Calculated properties

## Li5Mn3O8 (C2/m)
r2SCAN+U results
unit cell volume: 271.7 Å³
number of atoms in the cell: 32
volume per atom: 8.490 Å³

## In4Ga2P3As3 (P3m1, #156)
PET-OMAD-S (machine-learned potential) results
unit cell volume (Z = 1): 299.9 Å³
volume per atom: 25.00 Å³

## Ac2SnO (P3_121, #152)
r2SCAN results
unit cell volume (12 atoms): 404.2 Å³
volume per atom: 33.68 Å³

## TmCrGe (P-62m, #189)
r2SCAN results
unit cell volume: 175.6 Å³
number of formula units Z: 3

## tetragonal double perovskite strontium zinc tungstate
LDA results
unit cell volume (Z = 2): 238.3 Å³

## TiAl2Si (I4/mmm, #139)
HSE06 results
unit cell volume: 118.3 Å³
number of atoms in the cell: 8
volume per atom: 14.78 Å³

## CoAuCu2Sn4 (P3m1)
LDA results
unit cell volume: 145.2 Å³
number of atoms in the cell: 8
volume per atom: 18.15 Å³

## KBa3Zr2Nb2O12 (P-4m2)
r2SCAN results
unit cell volume (20 atoms): 281.8 Å³
volume per atom: 14.09 Å³

## Nb5B3 (P-1, #2)
r2SCAN results
unit cell volume (Z = 6): 626.4 Å³
volume per atom: 13.05 Å³

## Mo6InSi (P4/mmm)
PET-OMAD-S (machine-learned potential) results
unit cell volume (Z = 1): 123.3 Å³

## HfWN2 (C2/m, #12)
PBEsol results
unit cell volume (24 atoms): 258.1 Å³

## Zr2S (Cmcm, #63)
r2SCAN results
unit cell volume: 245.1 Å³
number of formula units Z: 4
volume per atom: 20.43 Å³

## barium stannate (R-3, #148)
rigid-ion Morse (force field) results
unit cell volume (hexagonal axes): 486.1 Å³
number of formula units Z: 6
volume per atom: 16.20 Å³

## Sr3Ag2O5 (Immm, #71)
r2SCAN results
unit cell volume (Z = 2): 306.4 Å³
volume per atom: 15.32 Å³

## LiFe2N2 (P-4m2, #115)
r2SCAN results
unit cell volume: 49.80 Å³
number of atoms in the cell: 5

## MnFe5 (Amm2)
r2SCAN results
unit cell volume (Z = 2): 151.3 Å³

## TaNbMoNi (F-43m)
PBEsol results
unit cell volume: 244.9 Å³
number of formula units Z: 4

## Cs3Sr (Pm-3m)
PBEsol results
unit cell volume (Z = 1): 349.8 Å³
volume per atom: 87.46 Å³

## ordered Cs0.5Rb0.5ClF (I4mm, #107)
r2SCAN results
unit cell volume (12 atoms): 322.9 Å³

## BaCa3Mg4Bi4H4 (I4mm)
r2SCAN results
unit cell volume: 743.4 Å³
number of formula units Z: 2
volume per atom: 23.23 Å³

## ordered Si0.5Sn0.5 (P6_3mc, #186)
PBEsol results
unit cell volume (4 atoms): 107.7 Å³

## YCu4In (F-43m, #216)
r2SCAN results
unit cell volume: 370.8 Å³
number of formula units Z: 4
volume per atom: 15.45 Å³

## Cs3SO4H (P-43m)
SevenNet-0 (machine-learned potential) results
unit cell volume: 225.6 Å³
number of formula units Z: 1
volume per atom: 25.06 Å³

## perovskite samarium manganite
r2SCAN+U results
unit cell volume (Z = 4): 236.2 Å³

## CaMgSi2N4 (I-4, #82)
r2SCAN+D4 results
unit cell volume (16 atoms): 178.8 Å³

## In6AlP3As4 (R3m, #160)
r2SCAN results
unit cell volume (hexagonal axes): 895.5 Å³
number of formula units Z: 3
volume per atom: 21.32 Å³

## MgLu (R-3m, #166)
rev-vdW-DF2 results
unit cell volume (hexagonal axes): 151.8 Å³
number of atoms in the cell: 6

## CeAuGe (P63mc)
r2SCAN results
unit cell volume: 139.2 Å³
number of formula units Z: 2
volume per atom: 23.20 Å³

## MgTi10H8 (I4/mmm, #139)
PBE results
unit cell volume (38 atoms): 409.6 Å³

## PbAl2SnO6 (P4/mmm)
r2SCAN results
unit cell volume: 103.6 Å³
number of formula units Z: 1

## rutile tin dioxide
PBE results
unit cell volume: 78.12 Å³
number of formula units Z: 2

## stannite Cu2CdGeTe4
r2SCAN results
unit cell volume (Z = 2): 458.8 Å³